DFT results

Formula; Symmetry; Functional; Electrons per atom (filled shells, C 2p); Band centre from the Fermi level (filled shells, C 2p) [eV]
Y4Ta2Sn3C3; C2/c; r²SCAN; 3.3; -3.17